Computed values

With r2SCAN meta-GGA, we obtain for hexagonal Yb4OCl6 [P63mc] (evaluated at temperature T = 300 K) a 3rd-order/2nd-order force ratio in percent for thermal displacements with classical statistics of 21, a four-phonon percentage of the total scattering rate of heat-carrying phonons of 19 and a coherences' conductivity κC as a percentage of total lattice thermal conductivity of 36.
Calculations on monoclinic Li4Ca3Si2N6 [C2/m] (evaluated at temperature T = 300 K) with r2SCAN meta-GGA yield a 3rd-order/2nd-order force ratio in percent for thermal displacements with classical statistics of 16, a four-phonon percentage of the total scattering rate of heat-carrying phonons of 10 and a coherences' conductivity κC as a percentage of total lattice thermal conductivity of 11.
With r2SCAN meta-GGA, we obtain for orthorhombic Na3Ca2BiO6 [Fddd] (evaluated at temperature T = 600 K) a 3rd-order/2nd-order force ratio in percent for thermal displacements with classical statistics of 25, a four-phonon percentage of the total scattering rate of heat-carrying phonons of 16 and a coherences' conductivity κC as a percentage of total lattice thermal conductivity of 25.
Calculations on rhombohedral ordered Ba0.8Ca0.2Se [R-3m] (evaluated at temperature T = 600 K) with r2SCAN+rVV10 yield a 3rd-order/2nd-order force ratio in percent for thermal displacements with classical statistics of 28, a four-phonon percentage of the total scattering rate of heat-carrying phonons of 17 and a coherences' conductivity κC as a percentage of total lattice thermal conductivity of 10.
Calculations on trigonal Li3GdP2 [P-3m1] (evaluated at temperature T = 600 K) with r2SCAN meta-GGA yield a 3rd-order/2nd-order force ratio in percent for thermal displacements with classical statistics of 26, a four-phonon percentage of the total scattering rate of heat-carrying phonons of 14 and a coherences' conductivity κC as a percentage of total lattice thermal conductivity of 18.
Calculations on pyrochlore Sm2Tc2O7 (evaluated at temperature T = 300 K) with r2SCAN meta-GGA yield a 3rd-order/2nd-order force ratio in percent for thermal displacements with classical statistics of 14, a four-phonon percentage of the total scattering rate of heat-carrying phonons of 13 and a coherences' conductivity κC as a percentage of total lattice thermal conductivity of 12.
Calculations on orthorhombic TbCuB5O10 [Ibam] (evaluated at temperature T = 300 K) with r2SCAN meta-GGA yield a 3rd-order/2nd-order force ratio in percent for thermal displacements with classical statistics of 13, a four-phonon percentage of the total scattering rate of heat-carrying phonons of 14 and a coherences' conductivity κC as a percentage of total lattice thermal conductivity of 13.
Calculations on cubic K3BiSe3 [P213] (evaluated at temperature T = 300 K) with r2SCAN+rVV10 yield a 3rd-order/2nd-order force ratio in percent for thermal displacements with classical statistics of 27, a four-phonon percentage of the total scattering rate of heat-carrying phonons of 8 and a coherences' conductivity κC as a percentage of total lattice thermal conductivity of 26.